According to PBEsol, LiAgGe (space group P6_3mc) (on the lattice of LiGaGe) has a mean distance to the nearest neighbour of 2.585 Å and a mean distance from the Ag site to its 7 nearest neighbours of 2.641 Å.
At the PBEsol level, ScY2GaN4 (space group R-3m) (on the lattice of ScIn2GaN4) shows a mean distance to the nearest neighbour of 2.223 Å and a mean distance from the Y site to its 6 nearest neighbours of 2.315 Å.
At the PBEsol level, CdSnS2 (space group R3m) (on the lattice of CdZnS2) shows a mean distance to the nearest neighbour of 2.551 Å and a mean distance from the Sn site to its 4 nearest neighbours of 2.748 Å.
According to PBEsol, a (001)-oriented surface of Zn2Al3 (space group C2/m) (6.0 Å film) has a mean distance to the nearest neighbour of 2.746 Å, a distance between the film's outermost nuclei of 4.766 Å and a shortest distance between two atoms of 2.735 Å.
According to PBEsol, Fe4RhCo3 (space group P4/mmm) (-3.6% biaxial strain in the (001) plane, other dimensions held) has a mean distance to the nearest neighbour of 2.388 Å, a shortest distance from Co to its first shell of neighbours of 2.369 Å and a longest distance from Co to its first shell of neighbours of 2.447 Å.
At the PBE+D3(BJ) level, a sheet of Sb2Te3 (space group R-3m) (2 layers) shows a mean distance to the nearest neighbour of 3.028 Å, a height between the outermost atoms of 17.40 Å and a mean spacing of the layers of 10.03 Å.
At the PBEsol level, Nb3Os (space group Pm-3n) (on the lattice of Mo3Os) shows a mean distance to the nearest neighbour of 2.544 Å and a mean distance from the Nb site to its 14 nearest neighbours of 2.872 Å.
At the PBEsol level, hcp yttrium (+1.5% biaxial strain in the (11-20) plane, other dimensions held) shows a mean distance to the nearest neighbour of 3.528 Å, a shortest distance from Y to its first shell of neighbours of 3.528 Å and a longest distance from Y to its first shell of neighbours of 3.638 Å.